According to r2SCAN+rVV10, a Ni₂B(101)/BiScO₃(010) stack (remark: this method failed a lab check: work of separation) has a W_sep of 1.73 J/m^2.

At the r2SCAN+rVV10 level, a CuAl₂(101)/K₂HgO₂(001) stack, lattice match 2 (remark: this method failed a lab check: work of separation) shows a W_sep of 0.490 J/m^2.

According to r2SCAN+rVV10, a TiAl(110)/Zr₃Te(100) stack has a W_sep of 2.54 J/m^2, a shortest nearest-neighbor distance across the interface of 2.53 Å and a work function of TiAl minus that of Zr₃Te of 1.05 eV.

According to r2SCAN+rVV10, a Cu₂ZnGeSe₄(103)/K₃P(0001) stack, lattice match 3 has a W_sep of 1.06 J/m^2, a shortest nearest-neighbor distance across the interface of 2.14 Å and an interface dipole of 2.37 eV.